DFT results

PBEsol gives Nb4C3Al in P63/mmc a unit cell volume (16 atoms) of 202.8 Å³ and a volume per atom of 12.68 Å³. r²SCAN predicts that monoclinic K₂OsBr₆ in C2/m, #12 has a volume of the unit cell (18 atoms) of 561.4 Å³. BEEF-vdW gives tetragonal LaRuSn in P4/nmm, #129 a unit cell volume (Z = 2) of 154.2 Å³. PBEsol predicts that tetragonal Cd₅OSe₄ in I4̄m2, #119 has a conventional cell volume (Z = 2) of 500.5 Å³. r²SCAN gives tetragonal HfRuPdGa in I4̄m2, #119 a conventional cell volume of 124.6 Å³, a number of formula units Z of 2 and a volume per atom of 15.58 Å³. SevenNet-0 (machine-learned potential) predicts that tetragonal CeLaCd₃Pb₃ in P4̄m2, #115 has a unit-cell volume (8 atoms) of 225.0 Å³ and a volume per atom of 28.12 Å³. LDA gives chalcopyrite AgInSe₂ a unit cell volume (16 atoms) of 432.3 Å³. r²SCAN predicts that Sc8C4S2IBr in Pmm2 has a conventional cell volume of 266.9 Å³ and a number of formula units Z of 1. PBEsol predicts that tetragonal RaBe₂As₂ in I4/mmm, #139 has a conventional cell volume (10 atoms) of 199.1 Å³. PBEsol gives Ti2MoCu in P4/mmm a unit cell volume (Z = 1) of 58.80 Å³. SG4 gives Li2ZrCoCu2Al3 in Amm2 a cell volume V of 258.5 Å³, a number of formula units Z of 2 and a volume per atom of 14.36 Å³. r²SCAN gives Cs2SnCl3I in I4mm a volume of the conventional unit cell of 579.4 Å³ and a number of formula units Z of 2.